Computed values

When the (111) surface of IrCoHfSc (space group #216) (top layer half a layer of Co, then Sc) is calculated with DFT-r2SCAN, the work function φ is 3.23 eV. We ran DFT-PBEsol on the (001) surface of Sr2Sn (space group Pnma) (5.0 Å film) and found that its work function φ is 2.09 eV. We ran r²SCAN+rVV10 on the (01-18) surface of In3Te2 (space group #166) and found that its work function φ is 4.35 eV. We ran DFT-r2SCAN on the (0001) surface of Mn4Rh3Pt (space group R-3m) and found that its work function φ is 4.34 eV. When a neutral S vacancy defect (site 8 of 8) in a sheet of TiZr2HfS8 (36 atoms per supercell) is calculated with DFT-r2SCAN (remark: doubtful), the work function φ is 5.25 eV. When the (011) surface of Ba3Si4P6 (space group #11) (top layer 2 Ba, then Si) is calculated with DFT-r2SCAN, the work function φ is 3.42 eV. When the (0001) surface of Li2NiMo3N6 (space group P63/mcm) is calculated with DFT-r2SCAN, the work function φ is 3.29 eV. When the (10-10) surface of CrSr3N3 (space group #176) (top layer Sr, then N and Sr) is calculated with DFT-r2SCAN, the work function φ is 2.61 eV. When the (001) surface of SrMgGe3 (space group Cmcm) (6.1 Å film) is calculated with DFT-PBEsol, the work function φ is 4.00 eV. When the (010) surface of Ni6PdCo5 (space group #65) (15.7 Å slab) is calculated with DFT-PBEsol, the work function φ is 4.86 eV. We ran r²SCAN+SOC on the (001) surface of Sn6Rh4La (space group #121) (4.8 Å slab) and found that its work function φ is 4.59 eV. We ran DFT-r2SCAN on the (011) surface of InCoMn2 (space group #44) (top layer In, then Co) and found that its work function φ is 4.24 eV. We ran DFT-PBEsol on the (10-10) surface of Ni5Pt (space group #164) (8.9 Å slab) and found that its work function φ is 5.07 eV. When the (103) surface of Ti2HfN2 (space group #71) (top layer Ti, then HfN2) is calculated with DFT-r2SCAN, the work function φ is 3.23 eV. When the (0001) surface of Al5Co2 (space group #194) (top layer 3 Al, then Co4Al3) is calculated with DFT-r2SCAN, the work function φ is 3.81 eV. When the (101) surface of IrIn2O6 (space group #136) (top layer InO, then O) is calculated with DFT-r2SCAN, the work function φ is 5.65 eV. We ran DFT-r2SCAN on the (10-11) surface of Al3IrY10 (space group #194) (top layer half a layer of Y, then Y and 2 Al) and found that its work function φ is 3.13 eV. When the (010) surface of ScTeSe (space group #63) (7.2 Å slab) is calculated with DFT-PBEsol, the work function φ is 5.89 eV. We ran DFT-r2SCAN on the (100) surface of Ir2LaSi (space group #63) (top layer Ir2LaSi, then Ir2LaSi) and found that its work function φ is 3.89 eV. When the (10-11) surface of Mg2La (space group #194) (top layer half a layer of Mg, then 2 Mg) is calculated with DFT-r2SCAN, the work function φ is 3.36 eV. We ran DFT-r2SCAN on the (100) surface of Zn2Ta3N (space group #213) (top layer Zn, then Ta) and found that its work function φ is 4.27 eV. When the (0001) surface of Sb8S9 (space group #166) (top layer S, then Sb, S, Sb, S and Sb) is calculated with r²SCAN+rVV10, the work function φ is 5.03 eV. We ran r²SCAN+D4 on the (0001) surface of HfBr (space group R-3m) and found that its work function φ is 2.99 eV. When the (11-23) surface of Nb3N2 (space group R-3c) is calculated with DFT-r2SCAN, the work function φ is 3.94 eV.